DFT results

compound & space group & method & remark & result \\
\hline
AgAu3In8 & Pm-3m & DFT (LDA) & - & unit-cell volume 269.5 Å³; number of formula units Z 1 \\
Pb2AlNbO6 & Fm-3m & revTPSS & - & unit cell volume 485.2 Å³; number of atoms in the cell 40 \\
metallic rhodium & Fm-3m & MACE-MPA-0 (machine-learned potential) & - & unit-cell volume 56.60 Å³; number of atoms in the cell 4; volume per atom 14.15 Å³ \\
Mg2CdZn3O6 & Cm & PBE+D3 & - & unit cell volume (Z = 2) 308.2 Å³ \\
Hg3S2Se & I-4m2 & DFT (PBEsol) & - & unit cell volume (12 atoms) 318.9 Å³; volume per atom 26.57 Å³ \\
AlB2N2P & P3m1 & PET-OMAD-S (machine-learned potential) & - & unit cell volume (12 atoms) 112.8 Å³ \\
LaCu2O4 & Pmmm & r2SCAN+U & - & conventional cell volume 187.5 Å³; number of atoms in the cell 14 \\
Sn3Si & P3m1 & DFT (PBE) & - & cell volume V 129.9 Å³; number of formula units Z 1 \\
Sc5C2 & R-3m & DFT (r2SCAN) & - & cell volume V (hexagonal axes, 42 atoms) 790.0 Å³ \\
BaCoNiSb2 & I-4m2 & DFT (r2SCAN) & - & unit cell volume 235.4 Å³; number of formula units Z 2 \\
Co2NiAl3 & C2/m & DFT (PBEsol) & - & unit cell volume 141.6 Å³; number of formula units Z 2 \\
Ni7Ge & P-6m2 & PET-OMat-S (machine-learned potential) & - & unit cell volume 88.58 Å³; number of formula units Z 1 \\
Ca4FeNi2C5 & C2/m & DFT (r2SCAN) & not the ground state; doubtful & unit-cell volume 383.5 Å³; number of formula units Z 2 \\
Sc2RuBe & P4/mmm & DFT (PBEsol) & - & volume of the unit cell 63.44 Å³; number of atoms in the cell 4 \\
BaSrNb2O6 & Fm-3m & DFT (PBEsol) & - & volume of the unit cell 529.7 Å³; number of atoms in the cell 40 \\
PdCuBiO & P4/nmm & hybrid DFT (HSE06) & - & cell volume 150.8 Å³; number of atoms in the cell 8 \\